Calculated properties

According to r2SCAN+rVV10, NaGaTeSe (Cc) has a hole mass (normal to the ab plane) of 0.36 m_e, a hole mass (along b) of 0.82 m_e and a hole mass (along a) of 1.2 m_e.